SrSn2Te3 (Pmc21) by r2SCAN+rVV10 -> formation energy -0.79 eV/atom